DFT results

Si2Te3 (C2/m), temperature: 300 | r²SCAN+rVV10 | highest principal lattice thermal conductivity (LTC) at 300 K from an r2SCAN phonon BTE calculation 1.35 W m⁻¹ K⁻¹ | mean κ_lat at 300 K with no phonon–isotope scattering (r2SCAN phonon BTE) 1.05 W m⁻¹ K⁻¹ | proportion of heat-carrying phonon scattering due to four-phonon interactions in an r2SCAN BTE calculation at 300 K 21.2 % | cutoff MFP giving half of the total lattice thermal conductivity at 300 K by the BTE with the r2SCAN meta-GGA 7.3 nm | κ_L along a at 300 K (BTE, r2SCAN) 1.27 W m⁻¹ K⁻¹ | κ_ph(300 K) parallel to b from the Peierls–Boltzmann equation at the r²SCAN level 1.35 W m⁻¹ K⁻¹
Ru2PdNiSiGe3 (P1), P1 order with 17% unlike pairs | PBEsol | E_f -0.42 eV per atom
NaMgTeI (P3m1) | r²SCAN+rVV10 | conduction-band effective mass 0.23 m₀
Sc2PtPd (P4/mmm) | HSE06 | C13 113.8 GPa | C33 147.7 GPa | C44 47.93 GPa | isotropic Poisson ratio (VRH) 0.361 | polycrystalline P-wave velocity 4.490 km s⁻¹ | shear sound speed (polycrystalline) 2.095 km s⁻¹
Rb2PaNp3O12 (P1) | r2SCAN | n-type DOS effective mass 8.9 m₀ | effective density of states at the conduction band edge at 300 K 6.6e+20 cm⁻³ | energy separation to the next conduction band of the same spin 0.03 eV | energy distance to the bottom of the conduction band of opposite spin 0.04 eV | hole effective mass 16 m₀ | DOS effective mass m*_DOS (holes) 7.1 m₀
Ca2SnBiN (P4/mmm) | r2SCAN | elastic tensor component C11 104 GPa | elastic tensor component C12 39.1 GPa | elastic tensor component C13 40.2 GPa | elastic tensor component C33 109 GPa | elastic tensor component C44 31.2 GPa | elastic tensor component C66 41.6 GPa
CaLa5N6 (C2/m), (Ca_La + La_Ca) defect complex, charge: 0 | r2SCAN | close anti-site pair energy -0.03 eV
HfRhPtIn (I-4m2) | r2SCAN | unscreened intraband plasma energy 2.30 eV | minimum principal-axis bare plasma energy ħω_p,min 1.93 eV | first (lowest) plasmon energy 14.03 eV | solar absorptance of an opaque sample 47 % | visible light transmission (VLT) through a 10 nm film 17 % | spectral extent of optical hyperbolicity 0.00 eV
Ra2NpO2(PO4)2 (C2/m) | r²SCAN+U | onset of opposite-spin states below the top of the valence band 0.03 eV | opposite-spin conduction band edge above the CBM 0.42 eV
Zr2Co2Al (Cmmm) | r2SCAN | theoretical energy band gap 0.00 eV
AgAu2Sn (Cmc21) | WC (remark: doubtful) | mean density of states in a window of roughly ±0.2 eV centred on E_F 0.348 states/eV per atom
ZnIn2SeS3 (P2/m) | an optimally tuned hybrid (PBE-based, with a spin-orbit correction) | theoretical difference between the minimum direct gap and the fundamental gap with the optimally tuned hybrid functional 0.02 eV
HfTi3N4 (Cmmm) | r2SCAN (remark: without LO-TO splitting) | highest-frequency Γ mode without LO–TO splitting 629 cm⁻¹
Be(H2PO2)2 (P41212), mobile holes (h⁺) | r²SCAN + spin-orbit coupling | S at carrier concentration 1e+18 cm⁻³ and T = 300 K 694 μV K⁻¹ | S at carrier concentration 1e+19 cm⁻³ and T = 300 K 496 μV K⁻¹ | S at carrier concentration 1e+20 cm⁻³ and T = 300 K 298 μV K⁻¹ | S at carrier concentration 1e+21 cm⁻³ and T = 300 K 116 μV K⁻¹
RbAmSe4 (P4/nbm) | r²SCAN+rVV10 | plasma energy ħω_p 0.86 eV | RMS Fermi velocity 1.85 ×10⁵ m/s | ρλ 146 ×10⁻¹⁶ Ω m² | ω_p,min 0.10 eV | Drude plasma energy (maximum over directions) 1.05 eV | ρ_0λ along the best axis 98.2 ×10⁻¹⁶ Ω m²
CoNiFe6 (Cmmm) | r2SCAN | lattice parameter along the a axis 2.887 Å | lattice parameter b 3.993 Å | lattice constant c 15.93 Å | volumetric mass density 8.186 g/cm3 | average nearest-neighbor distance 2.444 Å | shortest bond length from Fe to its first coordination sphere 2.430 Å